Li4CoN2 (space group Immm)
functional: PET-OMat-S (machine-learned potential)
unit-cell volume: 169.1 Å³
number of atoms in the cell: 14

InAlBi2 (space group I-42d)
functional: r2SCAN
unit-cell volume (16 atoms): 563.5 Å³

AlGaSb<sub>2</sub> (space group Cm, No. 8)
functional: PBE
unit-cell volume: 479.8 Å³
number of formula units Z: 4

ZrNp<sub>3</sub>Rb<sub>2</sub>O<sub>12</sub> (space group R-3m, No. 166)
functional: r2SCAN+U
unit-cell volume (hexagonal axes, Z = 3): 979.6 Å³